| Compound | Space group | Functional | Mean atomic volume [Å^3/atom] |
|---|---|---|---|
| monoclinic Zn2Cs2O3 | C2/m, #12 | DFT-r2SCAN | 18.6 |
| Rh2SnPb3 | Fmm2 | CHGNet 0.3.0 (machine-learned potential) | 22.6 |